{"formula": "Im-3m Ta(110) on R-3m Ba3As2O8(01-12)", "xc": "r2SCAN+rVV10", "remark": "this method failed a lab check: work of separation", "work per unit area to separate the interface into two free surfaces [J/m²]": 1.15}
{"formula": "hexagonal BaAgSb(0001)/trigonal hafnium diselenide (0001)", "xc": "r2SCAN+rVV10", "work per unit area to separate the interface into two free surfaces [J/m²]": 0.65, "shortest interfacial contact distance [Å]": 3.18, "interface dipole potential step ΔV [eV]": -3.26}
{"formula": "P-3m1 TiSe2(0001) on P-3m1 MgI2(0001)", "xc": "r2SCAN+rVV10", "remark": "this method failed a lab check: work of separation", "work per unit area to separate the interface into two free surfaces [J/m²]": 0.209}
{"formula": "scandium trialuminide (111) on top of iridium oxide (100)", "xc": "r2SCAN+rVV10", "remark": "the interface didn't stay intact; this method failed its lab check", "reversible work per unit area to separate the interface into two free surfaces [J/m²]": 5.61, "work of adhesion (capped at twice the metal surface energy) [J/m²]": 3.00, "angle of contact [°]": 0}